a photodiode's simulation (drift-diffusion, with HSE06's gap and carriers and r2SCAN's spectrum) gives the magnesium molybdenum oxide Mg3MoO6 (space group R-3) (wavelength: 850, thickness: 1000, diameter: 20, bias: 1, gap: HSE06, bands: hse06) a quantum efficiency η at λ = 850 nm of 0.00 % and a bandwidth-efficiency product (BEP) of 0.00 GHz.